LaCo2Al (R-3m, No. 166), using the LaPd2Al cell parameters | r2SCAN | softest optical mode frequency at q = 0 (negative if unstable) 58.65 1/cm
In2GaP2Sb (I-4m2, No. 119), at p = 1 GPa | r2SCAN | softest optical mode frequency at q = 0 (negative if unstable) 43.14 1/cm | mean κ_lat (T = 300 K) 12.10 W m⁻¹ K⁻¹ | in-plane (⊥ c) lattice thermal conductivity at 300 K 14.22 W m⁻¹ K⁻¹ | average lattice thermal conductivity of the isotopically pure crystal at 300 K 12.21 W m⁻¹ K⁻¹
HgPb3S2SeTe (I4mm) | PET-MAD-S 1.6 (machine-learned potential) | softest optical mode frequency at q = 0 (negative if unstable) -60.74 1/cm
HfIrCu (Cmcm, No. 63) | PET-OMat-S (machine-learned potential) | softest optical mode frequency at q = 0 (negative if unstable) 79.32 1/cm
ordered Ta0.5Nb0.5W0.5Mo0.5 (I4/mmm, No. 139) | r2SCAN | softest optical mode frequency at q = 0 (negative if unstable) 117.8 1/cm
Sn7C (Pmm2) | HSE06 | softest optical mode frequency at q = 0 (negative if unstable) 37.62 1/cm
BaNbRhAs2 (I-4m2) | MACE-MPA-0 (machine-learned potential) | softest optical mode frequency at q = 0 (negative if unstable) 49.29 1/cm
Y6RuGa2 (P-62m, No. 189) | SevenNet-l3i5 (machine-learned potential) | softest optical mode frequency at q = 0 (negative if unstable) 55.35 1/cm
stannite-type Cu2ZnGeSe4, -2% isotropic strain within the (001) plane | PBEsol | softest optical mode frequency at q = 0 (negative if unstable) 58.62 1/cm
SrCdBiF (P4/nmm, No. 129), under uniaxial strain of -2% in the [110] direction | HSE06 | softest optical mode frequency at q = 0 (negative if unstable) 47.55 1/cm
FeCoNi2 (P4/mmm), +1% biaxial strain in the (001) plane | PBEsol | softest optical mode frequency at q = 0 (negative if unstable) 201.7 1/cm
Al2BNP2 (Cm) | SevenNet-l3i5 (machine-learned potential) | softest optical mode frequency at q = 0 (negative if unstable) 169.0 1/cm
Hf2Al (I4/mcm), on the lattice of Hf2Si | PET-OMat-S (machine-learned potential) | softest optical mode frequency at q = 0 (negative if unstable) 69.35 1/cm
Ca2AuO2I (R-3m, No. 166) | r2SCAN | softest optical mode frequency at q = 0 (negative if unstable) 57.97 1/cm | mean κ_lat (T = 300 K) 4.892 W m⁻¹ K⁻¹ | in-plane (⊥ c) lattice thermal conductivity at 300 K 5.725 W m⁻¹ K⁻¹ | c-axis phonon thermal conductivity κph at T = 300 K 3.225 W m⁻¹ K⁻¹ | average lattice thermal conductivity of the isotopically pure crystal at 300 K 4.926 W m⁻¹ K⁻¹
ScAgSe2 (P-42_1m, No. 113) | r2SCAN | softest optical mode frequency at q = 0 (negative if unstable) 39.33 1/cm | mean κ_lat (T = 300 K) 1.441 W m⁻¹ K⁻¹ | in-plane (⊥ c) lattice thermal conductivity at 300 K 1.329 W m⁻¹ K⁻¹ | c-axis phonon thermal conductivity κph at T = 300 K 1.663 W m⁻¹ K⁻¹ | average lattice thermal conductivity of the isotopically pure crystal at 300 K 1.445 W m⁻¹ K⁻¹
SrAuSi (I-4m2, No. 119) | PET-MAD-S 1.6 (machine-learned potential) | softest optical mode frequency at q = 0 (negative if unstable) 60.97 1/cm